{"compound": "LaRhBiO₆", "space_group": "P312", "method": "r²SCAN", "volume per atom [Å³/atom]": 14.5}
{"compound": "Zn₃Ga₂Se₆", "space_group": "R3", "system": "+1% uniaxial strain along [0001]", "method": "SG4", "volume per atom [Å³/atom]": 23.4}
{"compound": "ordered Mo₀.₇₅W₀.₂₅O₃", "space_group": "Cm", "method": "HISS", "calculated lowest direct bandgap [eV]": 2.959}
{"compound": "Ag₂HgGeS₄", "space_group": "I4̄2m", "system": "F(S), in the growth that favours it most", "method": "r2SCAN with HSE06 band edges", "formation energy with the Fermi level at midgap [eV]": 0.42}
{"compound": "Sc₆SnAs₂S₃", "space_group": "C2/m", "method": "r²SCAN", "density of electronic states at εF [per eV per atom]": 0.37}
{"compound": "Hf₃B₄Se", "space_group": "P6̄m2", "method": "r²SCAN", "rigidity modulus [GPa]": 181, "E [GPa]": 422}
{"compound": "film of Ba₄Sb₂O(001) [I4/mmm] on InAs(100) [F4̄3m]", "method": "r2SCAN+rVV10 with HSE06 band edges", "VBM of Ba₄Sb₂O relative to InAs [eV]": 0.123, "CBM of Ba₄Sb₂O relative to InAs [eV]": 0.789}
{"compound": "CuFeO(PO₄)", "space_group": "Pnma", "system": "(001) facet, 2 O termination above Fe, from the bulk band edges", "method": "HSE06", "surface electron affinity [eV]": 3.96}
{"compound": "C₂H₅N₅", "space_group": "P3₁", "method": "r2SCAN+rVV10", "conduction-band density-of-states effective mass [m₀]": 14, "effective density of states in the conduction band at 300 K [per cm³]": 1.3e+21, "spacing of the two lowest CBs [eV]": 0.01, "effective mass of holes [m₀]": 9.5, "density of states effective mass of holes [m₀]": 14, "valence-band effective DOS at 300 K [per cm³]": 1.3e+21}
{"compound": "MgAg2SiSe4", "space_group": "I-4", "method": "PBEsol", "remark": "doubtful", "mean high-frequency relative permittivity": 7.531, "κ_lat ⊥ c at 300 K [W/(m·K)]": 0.599, "mean long-wavelength refractive index": 2.744}
{"compound": "Hf3Se2Te4", "space_group": "P-3m1", "method": "vdW-DF3-opt1", "enthalpy of formation [eV atom⁻¹]": -0.99}
{"compound": "nickel(II) selenite", "space_group": "Pnma", "system": "(100) facet, 11.7 Å film", "method": "HISS", "remark": "not the ground state", "magnetic moment [Bohr magnetons per atom]": 0.40}
{"compound": "Ni₂Cu₃Ga₈", "space_group": "Cmmm", "method": "r²SCAN", "ε″ (interband, 0.5 eV)": 87, "ε″ (interband, 0.75 eV)": 31, "ε″ (interband, 1 eV)": 15, "ε″ (interband, 1.25 eV)": 10, "ε″ (interband, 1.5 eV)": 9.6, "ε″ (interband, 2 eV)": 19}
{"compound": "CaNiIrGa₂", "space_group": "I4̄m2", "method": "r²SCAN", "Ni 3d orbital occupancy per atom": 8.9, "occupied Ni 3d band centre relative to EF [eV]": -1.75, "Ir 5d orbital occupancy per atom": 8.2, "occupied Ir 5d band centre relative to EF [eV]": -2.75, "Ga 4s orbital occupancy per atom": 1.3, "occupied Ga 4s band centre relative to EF [eV]": -6.93}
{"compound": "MgAg₂Sb", "space_group": "P4/mmm", "method": "r²SCAN", "nearest-neighbour Ag–Ag distance [Å]": 3.00, "nearest-neighbour Mg–Sb distance [Å]": 3.00}
{"compound": "CsK₂InCl₆", "space_group": "R3", "system": "-1% biaxial strain in the (0001) plane", "method": "SG4", "calculated band-gap energy [eV]": 3.86}
{"compound": "BiSiTe₃", "space_group": "R3̄", "system": "V(Si)", "method": "r2SCAN+rVV10 with HSE06 band edges", "remark": "further charges may be stable", "no. of unpaired e⁻ (charge +1)": 1, "no. of unpaired e⁻ (charge 0)": 0.00, "no. of unpaired e⁻ (charge -2)": 0.00, "no. of unpaired e⁻ (charge -3)": 1, "no. of unpaired e⁻ (charge -4)": 0.00}
{"compound": "Ta11Ru", "space_group": "Immm", "method": "r²SCAN", "average atomic basin volume of tantalum from Bader analysis [Å^3]": 17.4, "average atomic basin volume of ruthenium from Bader analysis [Å^3]": 20.1}
{"compound": "BaAgGaGe₂", "space_group": "I4̄m2", "method": "r²SCAN", "unscreened Drude plasma frequency ħω_p [eV]": 3.14, "smallest principal Drude plasma energy ħω_p [eV]": 3.01, "lowest plasmon frequency [eV]": 12.41, "solar-weighted absorptance of an optically thick sample [%]": 45, "light transmittance τv of a 10 nm layer [%]": 21, "hyperbolic bandwidth [eV]": 0.00}
{"compound": "junction between β-Ga₂O₃ and β-Ga₁.₂₅Al₀.₇₅O₃ on β-Al₀.₇₅In₀.₂₅GaO₃(010)", "method": "a dielectric-dependent hybrid with spin–orbit coupling", "CBM of β-Ga1.25Al0.75O3 relative to β-Ga2O3 [eV]": 0.753, "calculated bandgap of β-Ga₂O₃ [eV]": 5.050, "calculated bandgap of β-Ga1.25Al0.75O3 [eV]": 5.786}
{"compound": "W2CrIr9", "space_group": "P4/mmm", "method": "r²SCAN", "Drude plasma energy ħΩ_p [eV]": 4.92, "root-mean-square Fermi velocity [×10⁵ m/s]": 5.21, "ρ·λ [×10⁻¹⁶ Ω m²]": 11.7, "minimum plasma energy ħω_p [eV]": 3.75, "largest intraband plasma frequency [eV]": 5.41, "ρλ along the most favorable axis [×10⁻¹⁶ Ω m²]": 9.57}
{"compound": "AgV2Ga4", "space_group": "I4/mmm", "method": "PBEsol+SOC", "density of electronic states g(E) within roughly 0.2 eV on either side of the Fermi level [states/eV per atom]": 0.616}
{"compound": "MgRhZn", "space_group": "I4/mmm", "method": "PBEsol", "lowest zone-center optical phonon frequency (negative if imaginary) [cm⁻¹]": 109.3}
{"compound": "BiInTeO₆", "space_group": "P3̄1c", "system": "at 600 K", "method": "r²SCAN", "phonon thermal conductivity in the a direction inside one 100 nm grain [W/(m·K)]": 2.0, "lattice thermal conductivity along the b axis within a single 100 nm grain [W/(m·K)]": 2.0, "κL along c in a single 100 nm grain [W/(m·K)]": 1.8}
{"compound": "Sr2Pt3AgAl4", "space_group": "P-4m2", "system": "neutral Al vacancy (site 2 of 3), 30-atom cell", "method": "OFR2", "density of electronic states g(E) within roughly 0.4 eV on either side of the Fermi level [states/eV per atom]": 0.507}
{"compound": "Ba2As2O7", "space_group": "Imma", "method": "PBEsol", "lowest zone-center optical phonon frequency (negative if imaginary) [cm⁻¹]": -116.5}
{"compound": "LaCu₂InSn", "space_group": "P4/nmm", "method": "r²SCAN", "density of electronic states at εF [per eV per atom]": 0.40}
{"compound": "Nb₂Co₂In", "space_group": "P4/mbm", "method": "r²SCAN", "ρ [g/cc]": 8.99}
{"compound": "interface between Sr(111) and YF₃(010)", "method": "r2SCAN+rVV10", "remark": "this method failed its lab check", "interface separation energy [J m-2]": 0.55, "work of adhesion (capped at twice the metal surface energy) [J m-2]": 0.55, "contact angle (CA) [degrees]": 74}
{"compound": "Y₃CuAl₅", "space_group": "P6̄2m", "method": "r²SCAN", "Drude plasma energy ħΩ_p [eV]": 3.27, "root-mean-square Fermi velocity [×10⁵ m/s]": 4.05, "ρ·λ [×10⁻¹⁶ Ω m²]": 20.5, "minimum plasma energy ħω_p [eV]": 2.90, "largest intraband plasma frequency [eV]": 3.44, "ρλ along the most favorable axis [×10⁻¹⁶ Ω m²]": 18.8}
{"compound": "LaPdCuSi2", "space_group": "I-4m2", "system": "(103) surface", "method": "r²SCAN", "γ_surf [J m-2]": 1.21}
{"compound": "SrAg₂Ge₂", "space_group": "I4/mmm", "system": "(001) facet, a half-occupied layer of Ag termination above Ge", "method": "r²SCAN", "work function Φ [eV]": 4.13}